trigonal GaAl2As3 (space group #156), temperature: 300; Boltzmann equation in the hybrid HSE06; mean lattice thermal conductivity at 300 K by the Boltzmann equation in HSE06: 46.04 W/(m K); lattice thermal conductivity in its worst direction at 300 K by the Boltzmann equation in HSE06: 37.71 W/(m K); ratio of the best direction's lattice thermal conductivity to the worst's at 300 K by the Boltzmann equation in HSE06: 1.33; mean width of the phonons, as a share of their frequency, at 300 K by the Boltzmann equation in HSE06: 0.30 %; share of the lattice thermal conductivity that is tunnelling between modes at 300 K by the Boltzmann equation in HSE06: 0.30 %
rhombohedral As2Te2Se (space group #166), temperature: 300; Boltzmann equation in the hybrid HSE06+D3; mean lattice thermal conductivity at 300 K by the Boltzmann equation in HSE06: 1.77 W/(m K); lattice thermal conductivity in its worst direction at 300 K by the Boltzmann equation in HSE06: 0.80 W/(m K); ratio of the best direction's lattice thermal conductivity to the worst's at 300 K by the Boltzmann equation in HSE06: 2.83; mean width of the phonons, as a share of their frequency, at 300 K by the Boltzmann equation in HSE06: 6.13 %; share of the lattice thermal conductivity that is tunnelling between modes at 300 K by the Boltzmann equation in HSE06: 17.66 %
monoclinic AgMg2InSe4 (space group #8), temperature: 300; Boltzmann equation in the hybrid HSE06; mean lattice thermal conductivity at 300 K by the Boltzmann equation in HSE06: 1.74 W/(m K); lattice thermal conductivity in its worst direction at 300 K by the Boltzmann equation in HSE06: 1.43 W/(m K); ratio of the best direction's lattice thermal conductivity to the worst's at 300 K by the Boltzmann equation in HSE06: 1.52; mean width of the phonons, as a share of their frequency, at 300 K by the Boltzmann equation in HSE06: 3.17 %; share of the lattice thermal conductivity that is tunnelling between modes at 300 K by the Boltzmann equation in HSE06: 5.48 %
monoclinic Cu2CdSnSe3S (space group #8), temperature: 300; Boltzmann equation in the hybrid HSE06; mean lattice thermal conductivity at 300 K by the Boltzmann equation in HSE06: 4.96 W/(m K); lattice thermal conductivity in its worst direction at 300 K by the Boltzmann equation in HSE06: 4.50 W/(m K); ratio of the best direction's lattice thermal conductivity to the worst's at 300 K by the Boltzmann equation in HSE06: 1.18; mean width of the phonons, as a share of their frequency, at 300 K by the Boltzmann equation in HSE06: 4.11 %; share of the lattice thermal conductivity that is tunnelling between modes at 300 K by the Boltzmann equation in HSE06: 2.06 %
rhombohedral Ni4MnO5 (space group #166), temperature: 300, grain: 20; Boltzmann equation in the hybrid HSE06 (remark: without scattering by spins); mean lattice thermal conductivity at 300 K by the Boltzmann equation in HSE06: 20.52 W/(m K); lattice thermal conductivity in its worst direction at 300 K by the Boltzmann equation in HSE06: 20.29 W/(m K); ratio of the best direction's lattice thermal conductivity to the worst's at 300 K by the Boltzmann equation in HSE06: 1.03; mean lattice thermal conductivity in HSE06 at 300 K in grains of 20 nm: 7.6 W/(m K)